DFT results

Within r2SCAN+U, MgNiGa4O8 (R3m) is found to have a hole effective mass in the ab plane of 6.4 m0 and a hole eff. mass (c direction) of 40 m0.